Computed values

At the vdW-DF-cx level, TiTaSe (P4/nmm, #129) shows a cell volume V (Z = 2) of 107.5 Å³.